First-principles data

Q: What does r²SCAN give for BaSr₂Ni in Pnna?
A: The D(EF) is 0.44 per eV per atom.

Task: estimate the LDA result for a 2D form of HfZrSSe₃ in Cm (2-layer).
Answer: conduction band minimum below the vacuum level 5.42 eV

Task: estimate the r²SCAN and r²SCAN+rVV10 result for La₃NTe₃ in C2/m.
Answer: static relative permittivity 23.1

Task: estimate the r²SCAN shifted to the HSE06 gap result for W₃TeO₁₂ in P1.
Answer: direct absorption edge (α = 1 μm⁻¹) 3.92 eV, computed offset of the absorption onset above the band gap 0.60 eV, direct absorption edge (α = 10 μm⁻¹) 4.47 eV, direct optical absorption coefficient α at λ = 589 nm 0.00 per μm and photovoltaic efficiency limit of a 0.5 μm film from direct optical transitions 0.1 %

Q: What does GGA-PBEsol give for B₆NP₄As in P3m1?
A: The elastic constant C33 is 493.3 GPa, the elastic constant C44 is 113.3 GPa, the Poisson's ratio (Hill) is 0.264, the hardness (Vickers, empirical estimate) is 14.84 GPa, the polycrystalline longitudinal sound velocity is 9.363 km/s and the transverse elastic wave velocity in the polycrystal is 5.301 km/s.

Task: estimate the r²SCAN+rVV10 result for Na2MnGe2Se6 in I4/mcm.
Answer: r.m.s. amplitude of thermal vibration of Se along the c-axis at T = 298 K 0.126 angstrom and rms thermal displacement of Se atoms normal to the c axis at 298 K 0.147 angstrom

Q: What does r²SCAN give for V₃NiRh₄ in Pmma?
A: The net spin moment is 0.00 Bohr magnetons per atom.

Q: What does r²SCAN give for ScHfCo in C2/m?
A: The distance between the nearest hafnium and cobalt atoms is 2.54 angstrom and the distance between the nearest scandium and cobalt atoms is 2.63 angstrom.

Task: estimate the r²SCAN result for CaMgIn₄S₈ in R3m (T = 600 K).
Answer: phonon thermal conductivity 1.1 W/m·K, isotope-pure lattice thermal conductivity (LTC) 1.1 W/m·K, phonon thermal conductivity κph in grains of size 100 nm 0.88 W/m·K, lattice component of thermal diffusivity 0.62 mm²/s, isochoric volumetric heat capacity 1.71 MJ/(m³ K) and heat-capacity-weighted mean anharmonic linewidth relative to frequency (%) 7.8

Task: estimate the r²SCAN+U result for Ba₃Co₂RuO₉ in Cm.
Answer: K/G 1.96, longitudinal sound velocity vL 5.43 km/s, transverse sound velocity 2.99 km/s, mean sound speed 3.33 km/s, Debye temperature TD 420 K and amorphous limit of the lattice thermal conductivity 1.1 W/m·K

Task: estimate the r²SCAN result for Na₃Gd(PO₄)₂ in P1̄.
Answer: Gd 5d orbital occupancy per atom 1.1, centre of gravity of the occupied Gd 5d states with respect to the top of the valence band -3.35 eV, Gd 4f orbital occupancy per atom 7.1, centre of gravity of the occupied Gd 4f states with respect to the top of the valence band -2.47 eV, P 3p orbital occupancy per atom 1.1 and centre of gravity of the occupied P 3p states with respect to the top of the valence band -4.82 eV

Task: estimate the r²SCAN+rVV10 result for SnSe in I4/m (at 300 K).
Answer: 3rd-order/2nd-order force ratio in percent for thermal displacements with classical statistics 22, four-phonon share of heat-carrying phonon scattering in per cent 26 and percentage of lattice thermal conductivity from wave-like tunnelling 6

Task: estimate the HSE result for a substitutional F impurity at the O site paired with a substitutional Si impurity at the Y site (FO–SiY) in cubic Y₂O₃.
Answer: metastable trap level Et − Ev (+1/+2) 4.63 eV, metastable trap depth Ec − Et (+1/+2) 1.03 eV, metastable trap level Et − Ev (0/+1) 3.94 eV and metastable trap depth Ec − Et (0/+1) 1.72 eV

Task: estimate the r²SCAN result for FeAu₃ in P4/mmm.
Answer: plasma frequency 5.57 eV, rms electron group velocity at EF 6.47 ×10⁵ m/s, ρ0λ product 11.2 ×10⁻¹⁶ Ω m², lowest free-carrier plasma energy 3.86 eV, maximum plasma frequency 6.25 eV and ρλ product along the best axis 8.89 ×10⁻¹⁶ Ω m²

Q: What does r²SCAN give for CaMg₂As₂ in P3̄m1?
A: The enthalpy of formation is -1.14 eV atom⁻¹.

Q: What does r²SCAN+U give for KSrMnO₄ in P2₁2₁2₁?
A: The paramagnetic Curie–Weiss temperature is 3.8 K.

Q: What does r²SCAN give for Hf₆NiSi₂ in P6̄2m?
A: The average volume per atom is 18.5 Å³ per atom.

Q: What does r²SCAN+rVV10 give for Cs₃LaPu₂S₆ in C2/m?
A: The Pu atomic magnetic moment μ(Pu) is 4.75 Bohr magnetons.

Task: estimate the r²SCAN result for Ni15Cu4Zn in P4/mmm.
Answer: Ni 3d orbital occupancy per atom 8.9, EF-referenced center of mass of the occupied Ni 3d partial DOS -1.92 eV, Cu 3d orbital occupancy per atom 9.7, EF-referenced center of mass of the occupied Cu 3d partial DOS -3.11 eV, Zn 3d orbital occupancy per atom 10 and EF-referenced center of mass of the occupied Zn 3d partial DOS -7.34 eV

Q: What does r²SCAN+rVV10 give for amorphous 67Ta₂O₅-24Nb₂O₅-9La₂O₃ (mol%) (remark: a learned potential made the glass)?
A: The volumetric mass density is 6.879 g/cm3, the elastic modulus is 96.687 GPa, the mean cationic coordination number ⟨CN⟩ is 6.000, the mean bond length ⟨d⟩ is 2.041 angstrom and the formation energy is -3.059 eV atom⁻¹.

Q: What does LAK give for SrCaBiI in R3m?
A: The computed E_gap is 1.35 eV.

Task: estimate the LDA result for Nb₄Cu₃ in P6/mmm.
Answer: average volume per atom 14.5 Å³ per atom

Task: estimate the LDA result for La₂Cu₆P₃(101̄0) surface in P6̄2m (18.5 Å thick layer).
Answer: electronic DOS in a window of about ±0.2 eV centered on the Fermi energy 0.380 states/eV per atom

Task: estimate the r²SCAN result for Na₂LiNp₃S₆ in C2/m.
Answer: energy above the convex hull 13 meV atom⁻¹, E_coh per atom 4.79 eV atom⁻¹ and ρ_calc 5.66 g/cm3

Q: What does r²SCAN give for a neutral vacant Si site (VSi) in DyOs₂Si₂ in I4/mmm (under silicon-rich conditions)?
A: The unrelaxed E_form is 5.30 eV and the ΔM_tot (excluding 4f moments) is 0.0 Bohr magnetons.

Task: estimate the HSE06 + spin-orbit coupling result for n-type conduction in CaCuAsO₄ in Imma.
Answer: thermopower S with 1e+18 carriers/cm³ at 600 K -536 uV/K, thermopower S with 1e+19 carriers/cm³ at 600 K -340 uV/K, thermopower S with 1e+20 carriers/cm³ at 600 K -157 uV/K and thermopower S with 1e+21 carriers/cm³ at 600 K -44 uV/K

Task: estimate the r²SCAN result for YFeNi2 in P63/mmc.
Answer: enthalpy of formation -0.24 eV atom⁻¹

Q: What does r²SCAN+rVV10 give for Fr2BrCl in R-3m?
A: The electron effective mass for density of states calculations is 0.35 m0, the effective density of states in the conduction band at 300 K is 5.1e+18 cm⁻³, the CB1–CB2 separation is 2.23 eV, the hole mass is 4.2 m0, the valence band DOS mass is 18 m0 and the effective density of states at the valence band edge at 300 K is 1.9e+21 cm⁻³.

Task: estimate the CHGNet 0.3.0 (machine-learned potential) result for TaNiPt in C2/m (+3% biaxial strain in the (001) plane).
Answer: average volume per atom 15.0 Å³ per atom

Q: What does r²SCAN give for FeNi₄Al₅ in P4/mmm?
A: The logarithmic volume derivative of the magnetic moment is 1.98 and the K is 157 GPa.

Task: estimate the r²SCAN result for Sc₅Pt₄Si₆ in Immm.
Answer: shear modulus of elasticity 83.4 GPa, Young's modulus E 210 GPa, Poisson coefficient 0.26, ρ_calc 7.85 g/cm3, K 143 GPa and universal elastic anisotropy index 0.13

Task: estimate the BEEF-vdW result for Ti₃SiO(110) surface in Cmcm (11.9 Å thick layer).
Answer: vacuum work function 3.84 eV